crystal  symmetry  system  measured  theory  remark  effective mass of electrons [m₀]
C₆HBr₂N₃O₆  C2, monoclinic  at 1.5 GPa  -  PBEsol+D3(BJ)  doubtful  3.79
Cu₂CdSiSeSTe₂  P1, triclinic  -  -  HLE17  -  0.16
InAsO₄ (indium(III) arsenate)  C222₁, orthorhombic  -  -  mTASK  -  0.47
WO₃ (tungstic oxide)  Pbcn, orthorhombic  -3% biaxial strain parallel to (001), zero out-of-plane strain  unstrained WO3 (P21/c): electron mass = 0.9 m_e (298 K, approximate value)  HSEsol  -  0.40